Computed values

- orthorhombic Ru₂NdCP (No. 63): PBEsol+DMFT Sommerfeld constant 4.080 mJ/(mol K²)
- hexagonal BiAgCa (No. 186): r²SCAN+rVV10 heat capacity at constant volume (50 K) 38.4 J/(mol K), heat capacity at constant volume (100 K) 60.6 J/(mol K), heat capacity at constant volume (200 K) 70.8 J/(mol K), heat capacity at constant volume (298 K) 72.9 J/(mol K), heat capacity at constant volume (600 K) 74.4 J/(mol K), heat capacity at constant volume (1000 K) 74.7 J/(mol K)
- NiAl (Pmmn): DFT (r2SCAN) min. optical phonon freq. at Γ (imag. as negative) 74.54 cm^-1, coefficient of linear expansion at room temperature averaged over the three principal axes 10.58 10⁻⁶/K, mode-averaged Grüneisen parameter at room temperature 1.731, constant-pressure heat capacity at room temperature 45.38 J/(mol K), S(298.15 K) 49.96 J/(mol K) [measured: NiAl (B2 (CsCl type), Pm-3m): linear thermal expansion coefficient = 15.1 10⁻⁶/K; NiAl (CsCl type, Pm-3m): standard entropy = 12.93 cal/(mol K) (298 K); NiAl (Pm-3m): heat capacity = 10.984 cal/(mol K) (298 K)]
- Al₀.₄₃Mg₀.₂₃Si₀.₁₈B₀.₁₆O₀.₆₃₃N₀.₅₆₁ glass: r²SCAN+rVV10 (remark: a learned potential made the glass) vibrational entropy (300 K) 1.53 k_B per atom, energy of zero-point motion 99.1 meV per atom
- (SrO)₀.₄₄₃(Al₂O₃)₀.₁₉₈(SiO₂)₀.₃₅₉ glass: r²SCAN+rVV10 (remark: a learned potential made the glass) vibrational entropy (300 K) 2.23 k_B per atom, energy of zero-point motion 82.4 meV per atom
- geikielite (TiMgO₃) (No. 148): DFT (r2SCAN) heat capacity at constant volume (50 K) 5.0 J/(mol K), heat capacity at constant volume (100 K) 25.5 J/(mol K), heat capacity at constant volume (200 K) 67.5 J/(mol K), heat capacity at constant volume (298 K) 90.5 J/(mol K), heat capacity at constant volume (600 K) 114.0 J/(mol K), heat capacity at constant volume (1000 K) 120.5 J/(mol K) [measured: heat capacity = 91.5 J/(mol K) (298 K)]
- hexagonal AlTb₃ (No. 194): r²SCAN, harmonic, at constant volume harmonic vibrational heat capacity at 298 K calculated with r2SCAN 96.8 J/(mol K)
- orthorhombic PuPdTlSe₃ (No. 63): r²SCAN+rVV10 E above hull 72 meV per atom, cohesive energy (E_coh) 4.09 eV/atom, total DOS at the Fermi energy 0.51 per eV per atom, unrenormalized Sommerfeld coefficient γ0 7.20 mJ/(mol K²), mass density 8.82 g/cc, formation energy with SOC -0.982 eV/atom
- antiperovskite Li3OBr (Pm-3m): DFT (r2SCAN) heat capacity at constant volume (50 K) 16.5 J/(mol K), heat capacity at constant volume (100 K) 45.0 J/(mol K), heat capacity at constant volume (200 K) 85.5 J/(mol K), heat capacity at constant volume (298 K) 103.5 J/(mol K), heat capacity at constant volume (600 K) 118.5 J/(mol K), heat capacity at constant volume (1000 K) 122.5 J/(mol K)
- orthorhombic AlRu₅Sc₆ (No. 71): DFT (r2SCAN) E above hull 0.0 meV per atom, cohesive energy (E_coh) 5.55 eV/atom, total DOS at the Fermi energy 0.38 per eV per atom, unrenormalized Sommerfeld coefficient γ0 10.7 mJ/(mol K²), mass density 6.64 g/cc
- Si₀.₇₅Al₀.₂₅O₁.₃₆₄N₀.₃₄₁ glass: r²SCAN+rVV10 (remark: a learned potential made the glass) vibrational entropy (300 K) 1.56 k_B per atom, energy of zero-point motion 103 meV per atom
- Mo2RhIr (Pmm2): DFT (r2SCAN) E above hull 0.0 meV per atom, cohesive energy (E_coh) 6.23 eV/atom, total DOS at the Fermi energy 0.69 per eV per atom, unrenormalized Sommerfeld coefficient γ0 6.48 mJ/(mol K²), mass density 13.84 g/cc, formation energy with SOC -0.270 eV/atom
- Zr2Ir2CoNiAl2 (P-4m2): PBEsol+DMFT Sommerfeld constant 23.808 mJ/(mol K²)
- monoclinic Pt₂Sr₂Sb (No. 15): r²SCAN+rVV10 E above hull 59 meV per atom, cohesive energy (E_coh) 4.78 eV/atom, total DOS at the Fermi energy 0.46 per eV per atom, unrenormalized Sommerfeld coefficient γ0 5.45 mJ/(mol K²), mass density 9.36 g/cc, formation energy with SOC -0.959 eV/atom
- RhGa6 (C2/c): DFT (r2SCAN) E above hull 82 meV per atom, cohesive energy (E_coh) 3.40 eV/atom, total DOS at the Fermi energy 0.32 per eV per atom, unrenormalized Sommerfeld coefficient γ0 5.25 mJ/(mol K²), mass density 7.59 g/cc
- trigonal Ni₂ZrLaAs₂ (No. 164): DFT (r2SCAN) E above hull 50 meV per atom, cohesive energy (E_coh) 5.17 eV/atom, total DOS at the Fermi energy 0.66 per eV per atom, unrenormalized Sommerfeld coefficient γ0 9.30 mJ/(mol K²), mass density 7.55 g/cc